| formula | space group | theory | result |
|---|---|---|---|
| VSn3S6Se2 | Cm | r²SCAN+D3(BJ)-ATM | maximum local spin moment 1.079 μ_B |
| elpasolite K2NaLuF6 | - | r²SCAN shifted to the HSE06 gap | RI (long-wavelength limit) 1.40; ion-clamped dielectric constant 1.96; refractive index at 589 nm 1.41; Abbe number (νd) 110; photon energy at which the direct absorption coefficient reaches 1 μm⁻¹ 8.53 eV; calculated optical absorption onset relative to Eg 0.13 eV |